Simulation summary

crystal	functional	work of adhesion W_adh for rigid separation [J m-2]	vertical separation d_z at the interface [angstrom]	work function Φ of the contact [eV]
1L arsenene supported on WSi₂ (110)	r2SCAN+rVV10	1.480	2.491	4.299